AlB2N3 [I-4m2, No. 119]
functional: MACE-MPA-0 (machine-learned potential)
unit cell volume: 88.42 Å³
number of formula units Z: 2

HfZrSe4 [C2/m]
functional: PET-OMat-S+D3(BJ) (machine-learned potential)
unit cell volume (12 atoms): 291.9 Å³
volume per atom: 24.33 Å³

Co2Ag3Ir3 [Amm2, No. 38]
functional: MACE-MPA-0 (machine-learned potential)
unit cell volume (16 atoms): 237.7 Å³
volume per atom: 14.86 Å³

Cu5Au4Al [P-1, No. 2]
functional: r²SCAN
unit cell volume (10 atoms): 142.3 Å³

magnesium germanium nitride [R-3m, No. 166]
functional: r²SCAN
unit cell volume (hexagonal axes, 12 atoms): 112.9 Å³

Ca2PBr [R-3m, No. 166]
functional: r2SCAN+rVV10
unit cell volume (hexagonal axes, Z = 3): 319.9 Å³

nickel niobate [Pbcn, No. 60]
functional: r²SCAN
unit cell volume: 400.3 Å³
number of formula units Z: 4

AuSb4P5 [P2/m, No. 10]
functional: r2SCAN+rVV10
unit cell volume: 498.6 Å³
number of atoms in the cell: 20

NaNbO3 [P4mm]
functional: OFR2
unit cell volume: 61.82 Å³
number of formula units Z: 1
volume per atom: 12.36 Å³

ScInZnSe3 [P21/m]
functional: PBEsol
unit cell volume: 293.7 Å³
number of formula units Z: 2

Mg6Pd2Zn [P-3m1, No. 164]
functional: HISS
unit cell volume (9 atoms): 162.4 Å³
volume per atom: 18.04 Å³

NaBa2VO5 [P2_1/m, No. 11]
functional: r2SCANh
unit cell volume: 297.2 Å³
number of atoms in the cell: 18
volume per atom: 16.51 Å³

In3P2Sb [P3m1, No. 156]
functional: PBE
unit cell volume: 177.2 Å³
number of formula units Z: 1

TiBi2AlO6 [R-3, No. 148]
functional: r²SCAN
unit cell volume (hexagonal axes, Z = 3): 347.2 Å³

CaGdTh(PO4)3 [P1]
functional: r²SCAN
unit cell volume: 859.7 Å³
number of formula units Z: 4

indium monotelluride [R-3m, No. 166]
functional: PBE
unit cell volume (hexagonal axes): 396.1 Å³
number of atoms in the cell: 12
volume per atom: 33.01 Å³

Sc2N [I41/amd]
functional: r²SCAN
unit cell volume: 191.6 Å³
number of formula units Z: 4
volume per atom: 15.97 Å³

yttrium fluoride [Pmmn, No. 59]
functional: SevenNet-l3i5 (machine-learned potential)
unit cell volume (Z = 2): 97.90 Å³
volume per atom: 12.24 Å³

La2Ga2VO7F [P4bm]
functional: r2SCAN+U
unit cell volume: 385.8 Å³
number of atoms in the cell: 26

Ga3Al2NAs4 [R3m, No. 160]
functional: PBE
unit cell volume (hexagonal axes, Z = 3): 638.7 Å³

Sn3SSe5 [Cm, No. 8]
functional: r2SCAN+D3(BJ)
unit cell volume: 464.0 Å³
number of atoms in the cell: 18
volume per atom: 25.78 Å³

cesium bisulfate [P1, No. 1]
functional: r²SCAN
unit cell volume (7 atoms): 114.2 Å³

TeAsI [C2/m, No. 12]
functional: r2SCAN+D3(BJ)
unit cell volume: 383.7 Å³
number of formula units Z: 4

2H-tin disulfide [P-3m1, No. 164]
functional: LDA
unit cell volume: 65.46 Å³
number of formula units Z: 1